First-principles data

When BeCsPO4 (space group Pnma, orthorhombic) is calculated with r2SCAN+rVV10, the energy of formation is -2.7 eV per atom. We ran DFT (r2SCAN) on Rb2SrBeI6 (space group C2/c) and found that its energy of formation is -1.5 eV per atom. When Sn4Mn6TiAs2 (space group P6/mmm, hexagonal) is calculated with DFT (r2SCAN), the energy of formation is -0.2 eV per atom. We ran DFT (r2SCAN) on 2H beta-CuSCN and found that its energy of formation is 0.1 eV per atom. In the lab, MoS2 (molybdenite, C7, P63/mmc) shows a formation enthalpy of -276.1 kJ/mol (298.15 K). When 3R-MoS2 is calculated with vdW-DF3-opt2, the energy of formation is -1.0 eV per atom. When BiPbIn2Ba (space group I-4m2, tetragonal) is calculated with DFT (r2SCAN), the energy of formation is -0.5 eV per atom. We ran r2SCAN+rVV10 on Sn2SiS4 (space group C2/c, monoclinic) and found that its energy of formation is -0.6 eV per atom. We ran r2SCAN+rVV10 on Bi4Pt5Te2 (space group P-3m1, trigonal) and found that its energy of formation is -0.3 eV per atom. When δ-Pd2Al3 (space group P-3m1) is calculated with DFT (r2SCAN), the energy of formation is -0.8 eV per atom. We ran DFT (r2SCAN) on Pt2BiO4 (space group I4_1/a, tetragonal) and found that its energy of formation is -0.9 eV per atom. When K2WTcO6 (space group P4/mmm) is calculated with DFT (r2SCAN), the energy of formation is -2.2 eV per atom. We ran DFT (r2SCAN) on RhSc2LuC4 (space group Immm, orthorhombic) and found that its energy of formation is -0.6 eV per atom. When Zn2H2BF5 (space group Cm, monoclinic) is calculated with DFT (r2SCAN), the energy of formation is -2.0 eV per atom. We ran DFT (r2SCAN) on PdGeO3 (space group Pmma) and found that its energy of formation is -1.2 eV per atom. We ran r2SCAN+U on CsMo2O11P2 (space group P2_1/c, monoclinic) and found that its energy of formation is -2.3 eV per atom. We ran r2SCAN+rVV10 on NdRu2Ir2B4 (space group P42) and found that its energy of formation is -0.6 eV per atom. When Ag2Na2SiS4 (space group Fddd, orthorhombic) is calculated with r2SCAN+rVV10, the energy of formation is -0.8 eV per atom. We ran PET-OMat-S (machine-learned potential) on SnBeAs2 (space group R3m, rhombohedral) and found that its energy of formation is -0.1 eV per atom. We ran r2SCAN+D4 on (C4H4N2)(C2Cl2) (space group Pmmm, orthorhombic) and found that its energy of formation is 0.2 eV per atom. When Ca2Co4Al9Si5 (space group P-3m1) is calculated with DFT (r2SCAN), the energy of formation is -0.4 eV per atom. When USr3KO6 (space group R-3c, rhombohedral) is calculated with DFT (r2SCAN), the energy of formation is -3.1 eV per atom. We ran AM05 on NbTaN2 (space group P-3m1, trigonal) (remark: doubtful: it includes the strain energy of another functional's geometry) and found that its energy of formation is -1.2 eV per atom. Experimentally, ZnSeO4 (phase not stated) has a formation enthalpy of -674 kJ/mol. We ran DFT (r2SCAN) on ZnSeO4 (space group I-4, tetragonal) and found that its energy of formation is -1.0 eV per atom. When K2Mo2Br5Cl3 (space group C2) is calculated with rev-vdW-DF2, the energy of formation is -1.1 eV per atom.